formula; space group; theory; bulk modulus [GPa]
CaLa2CoO6; R-3; r2SCAN+U; 140
Mg₂Zr₂N; P3̄m1; r²SCAN; 83
MgNiGa; I4mm; GGA-PBEsol; 88
WFeIr₆; P4/mmm; r²SCAN; 341